Simulation summary

Compound  Space group  System  Functional  ZT_max (n-type, T = 600 K, κph scaled from 300 K)
S1 Te1 Zn2  I-42d  temperature: 300  derived from AMSET without the carriers' screening of phonons (r2SCAN's bands fitted to HSE06's, with spin-orbit coupling), and from the phonons' Boltzmann equation (r2SCAN+rVV10)  0.045